DFT results

Formula & Symmetry & Functional & Remark & Result \\
\hline
Ir$_2$OS$_3$ & P1 & r²SCAN+rVV10 & - & magnetic moment per formula unit 0.00 μB \\
BaFeF$_4$ & Cmc2$_1$ & HSEsol & in its own antiferromagnetic order & total spin moment 0.00 μB/formula unit \\